| Formula | Symmetry | System | Functional | Remark | Result |
|---|---|---|---|---|---|
| Ce2 Cs1 Te6 | #38 | - | r2SCAN+rVV10 | - | Vzz(Cs) -5.87 ×10²¹ V/m²; (Vxx − Vyy)/Vzz at the Cs site 0.06; magnitude of CQ(Cs) 0.487 MHz; frequency of the uppermost Cs NQR line 0.104 MHz |
| Ba2 Bi4 Pt1 Rh1 | #38 | - | r2SCAN+rVV10 | - | Ba 5d PDOS at EF (states/eV/Ba atom) 0.29; Rh 4d PDOS at EF (states/eV/Rh atom) 0.59; Pt 5d PDOS at EF (states/eV/Pt atom) 0.27; Bi 6s PDOS at EF (states/eV/Bi atom) 0.035; Bi 6p PDOS at EF (states/eV/Bi atom) 0.40 |
| Fe1 In2 La6 | #139 | - | r2SCAN meta-GGA | - | absorptive part ε2 of the interband dielectric function averaged from 800 to 2500 nm 37 |
| TlNiO3 | P21/c | - | r2SCAN+U | - | energy above the convex hull 49 meV atom⁻¹; volumetric mass density 9.63 g/cm3; spin-orbit-corrected formation energy per atom -0.867 eV per atom |
| Co1 Pt1 Sn4 | #123 | - | r2SCAN meta-GGA | - | volumetric mass density 9.64 g/cm3; energy above the convex hull of competing phases 22 meV atom⁻¹; cohesive energy (E_coh) 4.11 eV per atom; total density of states (TDOS) at EF 0.27 per eV per atom |
| Ge3 La2 Si1 Zn4 | #115 | - | r2SCAN meta-GGA | - | interband ε2 at 0.5 eV 35; interband ε2 at 0.75 eV 39; interband ε2 at 1 eV 36; interband ε2 at 1.25 eV 27; interband ε2 at 1.5 eV 30; interband ε2 at 2 eV 28 |
| Al2GeO | I-42d | - | HSE06+SOC | - | ni at 300 K 8e+19 cm⁻³; ni at 600 K 1e+20 cm⁻³; ni at 900 K 1.3e+20 cm⁻³ |
| Au3 Mg2 Zn2 | #65 | - | r2SCAN meta-GGA | - | shortest Zn–Zn bond length 2.55 Å; nearest-neighbour Au–Zn distance 2.70 Å; nearest-neighbour Mg–Au distance 2.83 Å |
| HfTa3CN3 | P3m1 | - | DFT (PBEsol) | - | frequency of the lowest Γ-point optical mode (negative values denote imaginary frequencies) 78.94 1/cm; phonon contribution to the basal-plane electrical resistivity at 300 K 44.81 μΩ cm; phonon-induced electrical resistivity in the c direction at 300 K 27.93 μΩ cm; electron-phonon coupling constant λ 0.661; electron mean free path at 300 K 4.213 nm |
| Ca1 F6 Ti1 | #12 | - | r2SCAN meta-GGA | - | me* 8.90 m_0 |
| Ba2 Ir1 O6 Th1 | #225 | - | r2SCAN meta-GGA | - | density of states at the Fermi energy 0.41 per eV per atom |
| Sn2(SO4)3 | R-3 | - | r2SCAN meta-GGA | - | energy spacing of the two uppermost valence bands 0.00 eV |
| wurtzite GaN | P63mc | Cd on Ga's site next to interstitial F | r2SCAN meta-GGA | Cd_Ga–F_i can rearrange into a lower defect; F_i can rearrange into a lower defect | Eb ((Cd_Ga–F_i)⁰ formed from Cd_Ga⁻¹ + F_i⁺¹, > 0 is attractive) 0.84 eV; Eb ((Cd_Ga–F_i)⁻¹ formed from Cd_Ga⁻¹ + F_i⁰, > 0 is attractive) 0.48 eV; Eb ((Cd_Ga–F_i)⁻² formed from Cd_Ga⁻¹ + F_i⁻¹, > 0 is attractive) -0.14 eV |
| W5Si3-type Cr5Si3 | - | - | HSEsol | - | total magnetic moment per atom 0.05 Bohr magnetons per atom |
| Cs3 Hf2 O6 Rb1 | #40 | - | r2SCAN meta-GGA | - | incompressibility 48 GPa |
| Ge2 K3 La1 O7 | #194 | - | r2SCAN meta-GGA | - | electron effective mass in the ab plane 0.59 m_0; electron effective mass along the c axis 0.54 m_0 |